Simulation summary

Crystal  Symmetry  Functional  Result
Zr<sub>5</sub>Sb<sub>3</sub>S  P6<sub>3</sub>/mcm  r²SCAN  compression modulus 123 GPa
NpAc<sub>2</sub>Rb<sub>3</sub>S<sub>6</sub>  C2/m  r2SCAN+rVV10  separation of the two highest valence bands in the VBM spin channel 0.00 eV